Computed values

We ran r2SCAN+rVV10 on cubic Mg3Ni2Sn (Fd-3m) and found that its theoretical density is 5.09 g/cc, its signed distance to the hull of all other phases (positive above) is -14 meV atom⁻¹, its E_coh is 3.34 eV atom⁻¹ and its density of states at the Fermi level is 0.48 per eV per atom.